AgCuGa2Se4 [I-4, No. 82]
functional: r2SCAN meta-GGA
effective mass of holes in the a–b plane: 0.92 m₀
c-axis hole mass m_h,c: 0.47 m₀

C8H13NO5S [Cmc21, No. 36]
functional: r²SCAN+rVV10
c-axis hole mass m_h,c: 1.8 m₀
hole eff. mass (b direction): 2.6 m₀

Rb2KSnF8 [P2/m, No. 10]
functional: r2SCAN meta-GGA
hole mass 6° off the a-axis: 9.8 m₀

BaLaCuO4 [I4mm, No. 107]
functional: r2SCAN meta-GGA
effective mass of holes in the a–b plane: 0.32 m₀

Cs2PdHg2H4 [I4/mmm, No. 139]
functional: r2SCAN meta-GGA
effective mass of holes in the a–b plane: 6.1 m₀
c-axis hole mass m_h,c: 0.045 m₀

Na2CaMgBi2 [Pmc21, No. 26]
functional: r²SCAN+rVV10
c-axis hole mass m_h,c: 0.12 m₀
hole eff. mass (b direction): 0.73 m₀
m_h* along a: 1.5 m₀

Na2Co(AsO4)(CO3) [P21/m, No. 11]
functional: r²SCAN+U
hole eff. mass (b direction): 2.1 m₀
m_h* along a: 14 m₀

Li2HgSI2 [Cmc21, No. 36]
functional: r²SCAN+rVV10
m_h* along a: 1.4 m₀
c-axis hole mass m_h,c: 4.4 m₀
hole eff. mass (b direction): 4.6 m₀